DFT results

| Formula | Space group | Functional | Remark | Magnetic moment [μB per formula unit] |
|---|---|---|---|---|
| Sr$_{3}$RuO$_{5}$ | Pnnm | DFT (r2SCAN) | the magnetic order is undecided | 2.00 |